Simulation summary

With r2SCAN+rVV10 shifted to the HSE06 gap, we obtain for PuY$_{3}$Cs$_{3}$S$_{8}$ (space group No. 166) a static refractive index n(0) of 2.14, a high-frequency dielectric constant ε$_{∞}$ of 4.57, an index of refraction n for 589 nm light of 2.32, a birefringence in the long-wavelength limit of 0.151, a 589 nm birefringence of 0.303 and an absorption threshold for vertical transitions at α = 1 μm⁻¹ of 2.17 eV.